DFT results

- YSH (space group P$\bar{6}$m2, no. 187): PBEsol on HSE06 bands + spin-orbit coupling hole mobility in the ab plane at room temperature 405.5 cm2/V·s, out-of-plane (c-axis) hole mobility at room temperature 131.9 cm2/V·s, mean μ$_{p}$ within the strained plane at room temperature 268.8 cm2/V·s, μ$_{h}$,⊥ (⊥ to strained plane, T = 300 K) 405.5 cm2/V·s